Simulation summary

[PBEsol+DMFT] Zr4NiIn (space group P4/mcc), at 6 GPa: electronic heat capacity coefficient = 16.362 mJ/(mol K²)
[r²SCAN] Al2BaTe4 (space group I422, no. 97): entropy at 298.15 K = 292.11 J/(mol K)
[PBEsol+DMFT] V2MoS4Se2 (space group P3m1): electronic heat capacity coefficient = 27.054 mJ/(mol K²)
[r²SCAN] GaCrMg14 (space group P-6m2, no. 187): energy above the ground-state hull = 50 meV per atom, cohesive energy per atom = 1.87 eV per atom, density of states at the Fermi energy = 0.37 per eV per atom, unenhanced Sommerfeld coefficient γ = 14.1 mJ/(mol K²), D_calc = 2.24 g cm⁻³
[r2SCAN+U+rVV10] KCu4Cl7 (space group Pmn21): energy above the ground-state hull = 33 meV per atom, density of states at the Fermi energy = 0.15 per eV per atom, unenhanced Sommerfeld coefficient γ = 4.2 mJ/(mol K²), D_calc = 3.33 g cm⁻³
[PBEsol+DMFT] RuTa3 (space group P4/mmm, no. 123): electronic heat capacity coefficient = 3.732 mJ/(mol K²)
[r²SCAN] Al2Ga2Sb2O9 (space group Pbam, no. 55): vibrational entropy S_vib at T = 50 K = 16 J/(mol K), vibrational entropy S_vib at T = 100 K = 63 J/(mol K), vibrational entropy S_vib at T = 200 K = 170 J/(mol K), vibrational entropy S_vib at T = 298 K = 266 J/(mol K), vibrational entropy S_vib at T = 600 K = 483 J/(mol K), vibrational entropy S_vib at T = 1000 K = 663 J/(mol K)
[PBEsol+DMFT] Ga3FeSc4 (space group P4/mmm, no. 123): electronic heat capacity coefficient = 7.896 mJ/(mol K²)